compound & space group & case & theory & remark & result & expt. \\
\hline
SrAgPdF6 & P-31c & - & r²SCAN & - & principal component of the electric field gradient at the silver site 2.41 ×10²¹ V/m²; asymmetry parameter η of the Ag EFG tensor 0.00; principal component of the electric field gradient at the strontium site 7.56 ×10²¹ V/m²; asymmetry parameter η of the Sr EFG tensor 0.00; magnitude of C$_{Q}$(Sr) 55.7 MHz; highest pure quadrupole resonance frequency of strontium 9.29 MHz & - \\
(001) orthorhombic Sn$_{2}$Zr surface & Fddd, no. 70 & outermost layer Sn2Zr, subsurface Sn2Zr & r²SCAN & - & displacement of surface zirconium atoms away from the middle of the slab -0.09 Å; displacement of surface tin atoms away from the middle of the slab 0.16 Å & - \\
(011) monoclinic CsNH$_{4}$O surface & P2$_{1}$/c, no. 14 & outermost layer H (out of NH$_{2}$O), subsurface NHO (out of NH$_{2}$O) and CsH & r²SCAN+rVV10 & - & theoretical forbidden gap width at the crystal surface 2.59 eV & - \\
trigonal Bi$_{2}$CaSr$_{2}$ & P$\bar{3}$m1, no. 164 & - & HSE06+SOC & - & undoped a-axis Seebeck coefficient at 300 K -534 uV/K; undoped a-axis Seebeck coefficient at 600 K -316 uV/K; undoped a-axis Seebeck coefficient at 900 K -248 uV/K; undoped c-axis Seebeck coefficient at 300 K 98 uV/K; undoped c-axis Seebeck coefficient at 600 K 89 uV/K; undoped c-axis Seebeck coefficient at 900 K 93 uV/K & - \\
triclinic C$_{7}$H$_{8}$CuIN$_{2}$O & P$\bar{1}$, no. 2 & - & r²SCAN+rVV10 shifted to the HSE06 gap & - & refractive index n for 589 nm light polarised at 46° to the c axis 1.82; real part of the refractive index at 589 nm with the electric field 42° off the b axis 2.05; real part of the refractive index at 589 nm with the electric field 50° off the a axis 2.19 & - \\
monoclinic In$_{2}$Mn$_{3}$Sb$_{3}$O$_{14}$ & C2/m, no. 12 & - & r²SCAN+U & - & electron effective mass along b 0.28 m_e; m$_{e}$* at 17° from c 0.29 m_e; m$_{e}$* at 17° from the (100) plane normal 0.32 m_e & - \\
KScO2 & R-3m & O vacancy & r²SCAN with HSE06 band edges & further charges may be stable & full width at half maximum of the emission band at 300 K for hole capture at charge +1 0.63 eV & - \\
trigonal ordered ZnSe$_{0.5}$S$_{0.5}$ & P3m1, no. 156 & at T = 300 K & r²SCAN & - & median mean free path Λ of thermal energy carriers 260 nm; median speed of heat-carrying phonons 2.4 km s⁻¹; median relaxation time τ of the heat carriers 84 ps & - \\
hexagonal AlInZn$_{4}$O$_{7}$ & P6$_{3}$/mmc, no. 194 & uniaxially strained by -1.6% along [1$\bar{1}$00] & MACE-MPA-0 (machine-learned potential) & - & atomic volume 12.0 Å3/atom & - \\
cubic strontium titanium oxide & Pm$\bar{3}$m, no. 221 & - & r²SCAN+rVV10 & - & ρ 5.15 g cm⁻³; energy relative to competing phases -53 meV/atom; energy of cohesion 6.61 eV per atom & density 5.12 g/cm³ (tausonite, cubic perovskite) \\
cubic Ta$_{3}$Zr$_{3}$N & Fd$\bar{3}$m, no. 227 & - & r²SCAN & - & absorption cross section per unit volume of a small sphere in water from 400 to 700 nm 13 μm²/μm³; absorption cross section per unit volume of a small sphere in water from 700 to 1350 nm 4.8 μm²/μm³ & - \\
NaPb3 & Pm-3m & - & r²SCAN & - & shortest Na–Pb distance 3.46 Å & - \\
monoclinic ScB$_{3}$O$_{6}$ & C2, no. 5 & hole carriers & HSE06+SOC & - & (S²σ/τ)_max at T = 300 K 6.4 ×10¹⁰ W/(m K² s); (S²σ/τ)_max at T = 600 K 13 ×10¹⁰ W/(m K² s); (S²σ/τ)_max at T = 900 K 16 ×10¹⁰ W/(m K² s) & - \\
orthorhombic Zn$_{9}$Co$_{4}$Zr$_{11}$ & Cmmm, no. 65 & - & r²SCAN & - & total magnetic moment per atom 0.10 μB/atom & - \\
monoclinic Bi$_{2}$PbIn$_{2}$ & C2/m, no. 12 & - & HSE06 & doubtful & mean density of states in a window of roughly ±0.2 eV centred on E$_{F}$ 0.340 states/eV per atom & - \\
La2NiPt3Al4 & P-4m2 & - & r²SCAN & - & imaginary dielectric function ε$_{2}$ (interband only) at 0.5 eV 74; imaginary dielectric function ε$_{2}$ (interband only) at 0.75 eV 50; imaginary dielectric function ε$_{2}$ (interband only) at 1 eV 36; imaginary dielectric function ε$_{2}$ (interband only) at 1.25 eV 19; imaginary dielectric function ε$_{2}$ (interband only) at 1.5 eV 19; imaginary dielectric function ε$_{2}$ (interband only) at 2 eV 14 & - \\